First-principles data

| formula | symmetry | theory | bulk modulus calculated with the HSE06 hybrid functional [GPa] | G_HSE06 [GPa] | HSE06 Young's modulus [GPa] |
|---|---|---|---|---|---|
| tetragonal ordered Mg0.25Zn0.75O | I4/mmm, #139 | HSE06 | 184 | 88 | 228 |